Crystal  Symmetry  Theory  Result
V2Ni5Pt5  C2/m, monoclinic  r²SCAN  electron occupation of the 3d subshell per vanadium atom 3.8; occupied V 3d band center relative to the Fermi level -2.69 eV; electron occupation of the 3d subshell per nickel atom 8.8; occupied Ni 3d band center relative to the Fermi level -1.95 eV; electron occupation of the 5d subshell per platinum atom 8.9; occupied Pt 5d band center relative to the Fermi level -4.23 eV
CuMgP4O12  C2/c  r²SCAN+U  electron occupation of the 3d subshell per copper atom 9.1; band center ε_3d − E_VBM of occupied Cu states -3.23 eV; electron occupation of the 3p subshell per phosphorus atom 1.1; band center ε_3p − E_VBM of occupied P states -6.25 eV; electron occupation of the 2p subshell per oxygen atom 5.1; band center ε_2p − E_VBM of occupied O states -3.41 eV
Co2Pd3  R-3m, rhombohedral  r²SCAN  electron occupation of the 3d subshell per cobalt atom 7.7; occupied Co 3d band center relative to the Fermi level -2.83 eV; electron occupation of the 4d subshell per palladium atom 9.3; occupied Pd 4d band center relative to the Fermi level -2.87 eV
La5O4F7  C2  r²SCAN  electron occupation of the 5d subshell per lanthanum atom 1.0; band center ε_5d − E_VBM of occupied La states -2.49 eV; electron occupation of the 4f subshell per lanthanum atom 0.2; band center ε_4f − E_VBM of occupied La states -1.55 eV; electron occupation of the 2p subshell per oxygen atom 4.7; band center ε_2p − E_VBM of occupied O states -0.91 eV
PdPtZn  Pm  r²SCAN  electron occupation of the 4d subshell per palladium atom 9.5; occupied Pd 4d band center relative to the Fermi level -2.87 eV; electron occupation of the 5d subshell per platinum atom 9.2; occupied Pt 5d band center relative to the Fermi level -3.09 eV; electron occupation of the 3d subshell per zinc atom 10; occupied Zn 3d band center relative to the Fermi level -7.20 eV
La8CoAu2  C2/m, monoclinic  r²SCAN  electron occupation of the 5d subshell per gold atom 9.4; occupied Au 5d band center relative to the Fermi level -4.92 eV
LaNi3Au2  P6/mmm, hexagonal  r²SCAN  electron occupation of the 5d subshell per lanthanum atom 2.3; occupied La 5d band center relative to the Fermi level -3.17 eV; electron occupation of the 4f subshell per lanthanum atom 0.2; occupied La 4f band center relative to the Fermi level -2.28 eV; electron occupation of the 3d subshell per nickel atom 8.9; occupied Ni 3d band center relative to the Fermi level -1.30 eV
La3Cu2Sn7  Cmmm  r²SCAN  electron occupation of the 5s subshell per tin atom 1.4; occupied Sn 5s band center relative to the Fermi level -7.55 eV; electron occupation of the 5p subshell per tin atom 2.7; occupied Sn 5p band center relative to the Fermi level -2.99 eV